Formula & Symmetry & Method & Result \\
\hline
AuPtSr$_4$ & P4/mmm, No. 123 & HSE & cell volume (6 atoms) 216.7 Å³ \\
WSi$_3$C$_4$ & P3m1, No. 156 & PET-MAD-S 1.6 (machine-learned potential) & cell volume (8 atoms) 87.12 Å³ \\